{"compound": "RbAgC2", "space_group": "P42/mmc", "method": "hybrid DFT (HSE06)", "remark": "doubtful: two programs disagree under PBEsol", "cell length c [Å]": 8.166}
{"compound": "orthorhombic MnCoNi4", "space_group": "Pmm2", "method": "DFT (r2SCAN)", "remark": "doubtful: two programs disagree under PBEsol", "cell length c [Å]": 7.571}
{"compound": "tetragonal BaCuSn3", "space_group": "I4mm", "system": "biaxially strained by +1% in the (100) plane", "method": "DFT (r2SCAN)", "cell length c [Å]": 11.12, "density ρ [g/cm^3]": 6.816, "mean nearest-neighbour distance [Å]": 2.873, "shortest bond length from Ba to its first coordination sphere [Å]": 3.635, "largest Ba–ligand distance in the first coordination shell [Å]": 3.913, "strain perpendicular to the (100) plane [%]": -1.182}
{"compound": "orthorhombic Cu3SbTe4", "space_group": "Fmm2", "method": "DFT (PBEsol)", "cell length c [Å]": 11.98, "density ρ [g/cm^3]": 6.295, "mean nearest-neighbour distance [Å]": 2.570, "mean separation ⟨d⟩ between antimony and its 4 closest neighbors [Å]": 2.839}
{"compound": "HfSn3S6Se2", "space_group": "P3m1", "system": "-3% biaxial strain in the (10-10) plane", "method": "HSE06+D3", "cell length c [Å]": 23.99, "density ρ [g/cm^3]": 5.335, "mean nearest-neighbour distance [Å]": 2.560, "shortest bond length from Hf to its first coordination sphere [Å]": 2.526, "largest Hf–ligand distance in the first coordination shell [Å]": 2.556, "strain perpendicular to the (10-10) plane [%]": 0.878}
{"compound": "CaPtGa6", "space_group": "P4/mmm", "method": "DFT (PBEsol)", "remark": "doubtful", "cell length c [Å]": 8.201}
{"compound": "rhombohedral GaAl3N4", "space_group": "R-3m", "system": "-1.5% [1-100] uniaxial strain", "method": "DFT (r2SCAN)", "cell length c [Å]": 28.35, "density ρ [g/cm^3]": 5.089, "mean nearest-neighbour distance [Å]": 2.007, "shortest bond length from Al to its first coordination sphere [Å]": 1.997, "largest Al–ligand distance in the first coordination shell [Å]": 2.037, "average transverse strain [%]": 0.265}
{"compound": "orthorhombic CaAgCuSi2", "space_group": "F222", "method": "DFT (r2SCAN)", "cell length c [Å]": 10.24, "density ρ [g/cm^3]": 5.056, "mean nearest-neighbour distance [Å]": 2.556, "mean separation ⟨d⟩ between calcium and its 16 closest neighbors [Å]": 3.222}